Calculated properties

Formula; Symmetry; Functional; Result
InRh3Mn2; Cmmm, #65; r2SCAN meta-GGA; "In 5p orbital occupancy per atom 2.2; occupied In 5p band center relative to the Fermi level -3.68 eV"
GaPdMgSc; F-43m, #216; r2SCAN meta-GGA; "Ga 4p orbital occupancy per atom 2.9; occupied Ga 4p band center relative to the Fermi level -2.51 eV"
CuYLa2S5; Pnma, #62; r2SCAN meta-GGA; "La 5d orbital occupancy per atom 1.7; La 4f orbital occupancy per atom 0.2; occupied La 4f band center relative to the valence band maximum -2.06 eV; Y 4d orbital occupancy per atom 1.8; Cu 3d orbital occupancy per atom 9.7; occupied Cu 3d band center relative to the valence band maximum -1.78 eV"
PdTeO4; Pbcn, #60; r2SCAN meta-GGA; "O 2p orbital occupancy per atom 4.9; occupied O 2p band center relative to the valence band maximum -4.35 eV"
Sn3Pd4Sc2; P-3m1, #164; r2SCAN meta-GGA; "Sc 3d orbital occupancy per atom 1.8; occupied Sc 3d band center relative to the Fermi level -2.51 eV; Pd 4d orbital occupancy per atom 9.4; occupied Pd 4d band center relative to the Fermi level -3.44 eV; Sn 5s orbital occupancy per atom 1.4; occupied Sn 5s band center relative to the Fermi level -7.80 eV"
PuAc2Rb3S6; C2/m, #12; r2SCAN+rVV10; "Rb 4p orbital occupancy per atom 6.0; occupied Rb 4p band center relative to the valence band maximum -11.23 eV; Ac 6d orbital occupancy per atom 1.7; Ac 5f orbital occupancy per atom 0.5; occupied Ac 5f band center relative to the valence band maximum -2.96 eV; Pu 6d orbital occupancy per atom 2.0"
Rb6O2BrCl; Cmmm; r2SCAN+rVV10; "Cl 3p orbital occupancy per atom 5.7; occupied Cl 3p band center relative to the valence band maximum -4.53 eV"
CH3CeO7S; P43, #78; r2SCAN+U; "Ce 5d orbital occupancy per atom 1.0; occupied Ce 5d band center relative to the valence band maximum -5.96 eV; Ce 4f orbital occupancy per atom 1.1; occupied Ce 4f band center relative to the valence band maximum -0.18 eV; H 1s orbital occupancy per atom 0.5; occupied H 1s band center relative to the valence band maximum -8.20 eV"
Nb2ZrN; P4/nmm, #129; r2SCAN meta-GGA; "Zr 4d orbital occupancy per atom 2.6; occupied Zr 4d band center relative to the Fermi level -3.35 eV; Nb 4d orbital occupancy per atom 4.2; occupied Nb 4d band center relative to the Fermi level -1.83 eV; N 2p orbital occupancy per atom 4.1; occupied N 2p band center relative to the Fermi level -5.23 eV"
CuMg3Y3Ge2; P-62m, #189; r2SCAN meta-GGA; "Ge 4p orbital occupancy per atom 3.6; occupied Ge 4p band center relative to the Fermi level -2.50 eV"
Na2GeSiS4; Pmn21; r2SCAN meta-GGA; "Ge 4s orbital occupancy per atom 1.8; occupied Ge 4s band center relative to the valence band maximum -6.35 eV; Ge 4p orbital occupancy per atom 1.9; Si 3p orbital occupancy per atom 2.2; S 3p orbital occupancy per atom 4.8; occupied S 3p band center relative to the valence band maximum -2.30 eV"
MnBiLi4O6; C2, #5; r2SCAN+U; "O 2p orbital occupancy per atom 5.1; occupied O 2p band center relative to the valence band maximum -3.43 eV"